LaAuAs (space group P3m1)
functional: r²SCAN
cell volume V (3 atoms): 72.15 Å³

Ti10Hg7N6 (space group P-6m2)
functional: r²SCAN
unit cell volume: 337.2 Å³
number of atoms in the cell: 23

double hexagonal close-packed La
functional: PET-OMAD-S (machine-learned potential)
remark: doubtful: it relaxed to a cell whose proportions differ from the given one's by over 8%
cell volume V (4 atoms): 135.1 Å³
volume per atom: 33.79 Å³

Mg2CuAu3Zn10 (space group Cm)
functional: GGA-PBEsol
volume of the unit cell: 488.9 Å³
number of formula units Z: 2

In2Ga5As6Sb (space group R3m)
functional: r²SCAN
unit cell volume (hexagonal axes): 1060 Å³
number of formula units Z: 3

BaSrZr2O6 (space group P4/mmm)
functional: MACE-MPA-0 (machine-learned potential)
cell volume: 151.0 Å³
number of atoms in the cell: 10

HgB2GeO6 (space group R-3)
functional: PET-OMAD-S (machine-learned potential)
conventional cell volume (hexagonal axes, Z = 3): 300.8 Å³
volume per atom: 10.03 Å³

W4SeS3Te4 (space group Cm)
functional: rVV10
volume of the conventional unit cell: 564.8 Å³
number of formula units Z: 2

K3Cl2I (space group P-6m2)
functional: DFT-LDA
cell volume: 191.0 Å³
number of atoms in the cell: 6
volume per atom: 31.84 Å³

AlInS2Se (space group Cc)
functional: r²SCAN
unit-cell volume: 554.9 Å³
number of atoms in the cell: 20

SrZrSe3 (space group Pnma)
functional: r²SCAN+rVV10
unit cell volume: 515.0 Å³
number of formula units Z: 4

hexagonal diamond Sn (space group P63/mmc)
functional: r²SCAN
unit cell volume (4 atoms): 141.5 Å³

Rb2Yb5Si12 (space group P-4m2)
functional: r²SCAN+rVV10
volume of the unit cell (Z = 1): 399.4 Å³

ordered PbS0.5Se0.5 (space group R-3m)
functional: GGA-PBE
conventional cell volume (hexagonal axes, 12 atoms): 342.3 Å³

MnPdPtO6 (space group P-31c)
functional: r²SCAN+rVV10
unit cell volume (Z = 2): 198.9 Å³

VCoSi (space group F-43m)
functional: GGA-PBE
unit cell volume: 158.9 Å³
number of atoms in the cell: 12
volume per atom: 13.25 Å³

SnHfGe2 (space group Pmc21)
functional: r²SCAN
conventional cell volume (Z = 2): 193.0 Å³

ZrCoP (space group F-43m)
functional: WC
volume of the conventional unit cell (Z = 4): 180.1 Å³
volume per atom: 15.01 Å³

Cs2AgBiCl6 double perovskite
functional: vdW-DF-cx
volume of the conventional unit cell: 1232 Å³
number of atoms in the cell: 40
volume per atom: 30.79 Å³

Zr5Ir3H (space group P63/mcm)
functional: r²SCAN
volume of the unit cell: 310.7 Å³
number of atoms in the cell: 18

double perovskite Cs2TlAgBr6
functional: GGA-PBE
unit cell volume: 1443 Å³
number of formula units Z: 4

Heusler NbRu2Ga
functional: HSE12s
unit cell volume (16 atoms): 229.0 Å³

BaTi3O6 (space group P4/mmm)
functional: MACE-MPA-0 (machine-learned potential)
cell volume: 123.2 Å³
number of atoms in the cell: 10

FeCo3PtNi3 (space group P4mm)
functional: GGA-PBE
cell volume (8 atoms): 93.48 Å³